Y<sub>3</sub>VO<sub>6</sub> (No. 148)
functional: HSE
free path beyond which half of the heat is carried at 300 K by the Boltzmann equation in HSE06: 59.9 nm
share of the heat-carrying phonons' scattering that is by four-phonon collisions at 300 K by the Boltzmann equation in HSE06: 2.4 %